First-principles data

[r²SCAN] LaTiTa3O11 (lanthanum titanium tantalum oxide) [C2]: stiffness matrix element C46 = 0.5 GPa
[r²SCAN] YScWO6 (yttrium scandium tungsten oxide) [P-31c]: stiffness matrix element C11 = 303 GPa, stiffness matrix element C12 = 139 GPa, stiffness matrix element C13 = 104 GPa, stiffness matrix element C33 = 177 GPa, stiffness matrix element C44 = 80.9 GPa, stiffness matrix element C15 = 18.9 GPa
[r²SCAN] ordered Hg0.25Cd0.75O [Pmn21]: stiffness matrix element C44 = 15.2 GPa, stiffness matrix element C55 = 15.2 GPa, stiffness matrix element C66 = 9.4 GPa
[r2SCAN+rVV10] ZnBeTe2 (zinc beryllium telluride) [Pmn21]: stiffness matrix element C11 = 103 GPa, stiffness matrix element C12 = 21.2 GPa, stiffness matrix element C13 = 40.5 GPa, stiffness matrix element C22 = 109 GPa, stiffness matrix element C23 = 41.9 GPa, stiffness matrix element C33 = 86.4 GPa
[r²SCAN] Ag-Au-Sn compound AgAu2Sn4 [C2/m]: stiffness matrix element C44 = 13.6 GPa, stiffness matrix element C55 = 23.6 GPa, stiffness matrix element C66 = 25.6 GPa, stiffness matrix element C15 = -5.8 GPa, stiffness matrix element C25 = -6.6 GPa, stiffness matrix element C35 = 3.0 GPa
[r2SCAN+U] MgMn4O8 (magnesium manganese oxide) [P-1]: stiffness matrix element C45 = 16.5 GPa, stiffness matrix element C46 = -7.4 GPa, stiffness matrix element C56 = -2.9 GPa
[r²SCAN] Rh-Cu-Au-In compound RhCuAuIn [Pmmm]: stiffness matrix element C11 = 220 GPa, stiffness matrix element C12 = 149 GPa, stiffness matrix element C13 = 122 GPa, stiffness matrix element C22 = 223 GPa, stiffness matrix element C23 = 123 GPa, stiffness matrix element C33 = 224 GPa
[r2SCAN+rVV10] C8H7N3O4 [P-1]: stiffness matrix element C45 = 5.3 GPa, stiffness matrix element C46 = 3.6 GPa, stiffness matrix element C56 = -2.9 GPa
[r2SCAN+rVV10] MnTa2Se6 (manganese tantalum selenide) [C2/m]: stiffness matrix element C44 = 44.7 GPa, stiffness matrix element C55 = 27.2 GPa, stiffness matrix element C66 = 19.0 GPa, stiffness matrix element C15 = 6.4 GPa, stiffness matrix element C25 = 1.5 GPa, stiffness matrix element C35 = 22.5 GPa
[r2SCAN+rVV10] NH4N5 [Pcca]: stiffness matrix element C11 = 50.6 GPa, stiffness matrix element C12 = 19.9 GPa, stiffness matrix element C13 = 30.8 GPa, stiffness matrix element C22 = 19.7 GPa, stiffness matrix element C23 = 11.9 GPa, stiffness matrix element C33 = 70.1 GPa
[r2SCAN+rVV10] Cu2 Ge1 Mg1 Te4 [I-42m]: stiffness matrix element C11 = 71.1 GPa, stiffness matrix element C12 = 44.8 GPa, stiffness matrix element C13 = 43.3 GPa, stiffness matrix element C33 = 68.7 GPa, stiffness matrix element C44 = 28.8 GPa, stiffness matrix element C66 = 30.7 GPa
[r²SCAN] V-Ir-Al compound V2Ir3Al [P4/mmm]: stiffness matrix element C11 = 504 GPa, stiffness matrix element C12 = 92.1 GPa, stiffness matrix element C13 = 195 GPa, stiffness matrix element C33 = 389 GPa, stiffness matrix element C44 = 159 GPa, stiffness matrix element C66 = 106 GPa
[r²SCAN] Ni2In-type MnPtGa: stiffness matrix element C11 = 267 GPa, stiffness matrix element C12 = 163 GPa, stiffness matrix element C13 = 82.2 GPa, stiffness matrix element C33 = 205 GPa, stiffness matrix element C44 = 32.6 GPa
[r2SCAN+U] Ca1 Ge2 Mn1 O7 [C2]: stiffness matrix element C46 = 15.2 GPa
[r²SCAN] Ba-Ag-Au compound Ba4Ag3Au [Pm]: stiffness matrix element C11 = 35.6 GPa, stiffness matrix element C12 = 19.9 GPa, stiffness matrix element C13 = 16.8 GPa, stiffness matrix element C22 = 44.3 GPa, stiffness matrix element C23 = 21.8 GPa, stiffness matrix element C33 = 40.2 GPa
[r²SCAN] CaScPt2Ga4 [Amm2]: stiffness matrix element C44 = 35.1 GPa, stiffness matrix element C55 = 58.3 GPa, stiffness matrix element C66 = 76.8 GPa
[r²SCAN] Zr6RhSb2 [P-62m]: stiffness matrix element C11 = 213 GPa, stiffness matrix element C12 = 89.3 GPa, stiffness matrix element C13 = 79.9 GPa, stiffness matrix element C33 = 191 GPa, stiffness matrix element C44 = 77.7 GPa
[r²SCAN] Ca2TiO(PO4)2 [Cc]: stiffness matrix element C46 = 7.3 GPa
[r²SCAN] Fe-Rh-Ir compound Fe4RhIr [C2/m]: stiffness matrix element C46 = 2.5 GPa
[r²SCAN] Au-In-Sn compound Au8In3Sn [Cm]: stiffness matrix element C11 = 97.6 GPa, stiffness matrix element C12 = 85.9 GPa, stiffness matrix element C13 = 64.6 GPa, stiffness matrix element C22 = 112 GPa, stiffness matrix element C23 = 93.6 GPa, stiffness matrix element C33 = 113 GPa
[r2SCAN+rVV10] C4H22Cl3O10Pr [P-1]: stiffness matrix element C45 = -2.9 GPa, stiffness matrix element C46 = -1.7 GPa, stiffness matrix element C56 = 1.2 GPa
[r²SCAN] Lu-Cu-Sn compound LuCuSn [P63/mmc]: stiffness matrix element C11 = 177 GPa, stiffness matrix element C12 = 80.5 GPa, stiffness matrix element C13 = 54.6 GPa, stiffness matrix element C33 = 91.2 GPa, stiffness matrix element C44 = 58.1 GPa
[r2SCAN+rVV10 and r2SCAN] ordered In0.875Ga0.125P [F-43m]: stiffness matrix element C11 = 104 GPa, stiffness matrix element C12 = 57.1 GPa, stiffness matrix element C44 = 47.7 GPa
[r2SCAN+rVV10] C10H8N2O4Zn [P-1]: stiffness matrix element C11 = 37.2 GPa, stiffness matrix element C12 = 7.1 GPa, stiffness matrix element C13 = 10.6 GPa, stiffness matrix element C22 = 30.4 GPa, stiffness matrix element C23 = 7.3 GPa, stiffness matrix element C33 = 25.9 GPa
[r2SCAN+rVV10] CsAlBr4 (cesium aluminum bromide) [Pnma] (remark: elastically unstable): stiffness matrix element C11 = 17.6 GPa, stiffness matrix element C12 = 10.0 GPa, stiffness matrix element C13 = 9.3 GPa, stiffness matrix element C22 = 22.5 GPa, stiffness matrix element C23 = 7.1 GPa, stiffness matrix element C33 = 18.8 GPa
[r²SCAN] γ-PbGe4O9: stiffness matrix element C44 = 52.8 GPa, stiffness matrix element C55 = 66.5 GPa, stiffness matrix element C66 = 35.5 GPa, stiffness matrix element C15 = -5.1 GPa, stiffness matrix element C25 = -14.6 GPa, stiffness matrix element C35 = -5.6 GPa
[r²SCAN] La-Cu-Au compound La4CuAu3 [Pmm2]: stiffness matrix element C44 = 26.4 GPa, stiffness matrix element C55 = 4.4 GPa, stiffness matrix element C66 = 26.3 GPa
[r2SCAN+U] InCr2VO6 [R3]: stiffness matrix element C11 = 355 GPa, stiffness matrix element C12 = 168 GPa, stiffness matrix element C13 = 151 GPa, stiffness matrix element C33 = 286 GPa, stiffness matrix element C44 = 103 GPa, stiffness matrix element C14 = -6.1 GPa
[r²SCAN] Sr-La-Mg compound SrLa2Mg3 [P4/mmm]: stiffness matrix element C11 = 39.9 GPa, stiffness matrix element C12 = 26.4 GPa, stiffness matrix element C13 = 21.3 GPa, stiffness matrix element C33 = 41.0 GPa, stiffness matrix element C44 = 28.1 GPa, stiffness matrix element C66 = 31.8 GPa
[r²SCAN] I1 O4 P1 Sr2 [P21/c]: stiffness matrix element C46 = -8.2 GPa
[r²SCAN] MnAuSb2 (manganese gold antimonide) [Pm]: stiffness matrix element C46 = 0.2 GPa
[r2SCAN+U] Co1 O7 P2 [P-1]: stiffness matrix element C45 = -21.0 GPa, stiffness matrix element C46 = -12.1 GPa, stiffness matrix element C56 = 18.7 GPa